Q: What does DFT (r2SCAN) give for Sc3GeC in Pm-3m, cubic?
A: The net moment per formula unit is 0.00 μB.

Q: What does DFT (r2SCAN) give for Co3PtNi2 in P3m1, trigonal (remark: another spin order may be lower)?
A: The net moment per formula unit is 7.35 μB.

Q: What does DFT (r2SCAN) give for Er2ZnGe3 in Pnma, orthorhombic (remark: 4f moments left out)?
A: The net moment per formula unit is 0.00 μB.

Task: estimate the MGGAC result for Co3Cu3C2 in R32, rhombohedral (remark: another spin order may be lower).
Answer: net moment per formula unit 2.42 μB

Q: What does DFT (r2SCAN) give for PuRuB4 in Pbam, orthorhombic?
A: The net moment per formula unit is 0.00 μB.

Q: What does DFT (r2SCAN) give for Y2Co2I in R-3m (remark: the magnetic order is undecided)?
A: The net moment per formula unit is 0.00 μB.

Task: estimate the DFT (r2SCAN) result for Zr3Nb2Al3 in P63/mcm, hexagonal.
Answer: net moment per formula unit 0.00 μB

Q: What does PBEsol+SOC give for Fe2Ga2S5 in P-3m1 (remark: not the ground state)?
A: The net moment per formula unit is 7.37 μB.

Q: What does DFT (r2SCAN) give for CsZr2N3 in P-6m2, hexagonal?
A: The net moment per formula unit is 0.00 μB.

Q: What does r²SCAN+rVV10 give for Pt2Pb3 in P-3m1, trigonal?
A: The net moment per formula unit is 0.00 μB.

Q: What does DFT-PBE give for Fe3Si in Fm-3m, cubic?
A: The net moment per formula unit is 5.0 μB.

Task: estimate the r²SCAN+rVV10 result for C4H12Br4FeP in F-43m, cubic (remark: other calculations of this phase find no net moment).
Answer: net moment per formula unit 5.00 μB

Q: What does DFT-PBEsol give for CoIr2Ge4 in C2/m, monoclinic?
A: The net moment per formula unit is 0.40 μB.

Q: What does hybrid DFT (HSE06) give for LiCa5Mg9P9S in P3m1, trigonal?
A: The net moment per formula unit is 0.00 μB.

Q: What does r²SCAN0 give for CsLiSO4 in Pna21?
A: The net moment per formula unit is 0.00 μB.

Task: estimate the PBE0 result for Ca7Mg4PtO12 in P3m1.
Answer: net moment per formula unit 0.00 μB

Q: What does DFT (r2SCAN) give for Y3O2 in Immm, orthorhombic?
A: The net moment per formula unit is 0.00 μB.

Task: estimate the MS1 result for Ce2Br5 in P21/m, monoclinic.
Answer: net moment per formula unit 3.00 μB

Q: What does DFT (LDA) give for La2VAlO6 in P4/mmm, tetragonal (remark: another spin order may be lower)?
A: The net moment per formula unit is 2.00 μB.

Q: What does DFT (r2SCAN) give for Rb5Na7Lu4F24 in P1?
A: The net moment per formula unit is 0.00 μB.

Task: estimate the r²SCAN+rVV10 result for Cs3K2ThP3 in P-1, triclinic.
Answer: net moment per formula unit 0.00 μB

Q: What does r²SCAN+rVV10 give for MgSb6 in P-31m?
A: The net moment per formula unit is 0.00 μB.

Task: estimate the DFT-PBE result for Pt5Co4Pd in P4/m, tetragonal (remark: another spin order may be lower).
Answer: net moment per formula unit 9.69 μB

Q: What does HSE12s give for KRhF6 in R-3, rhombohedral (remark: other calculations of this phase find no net moment)?
A: The net moment per formula unit is 2.0 μB.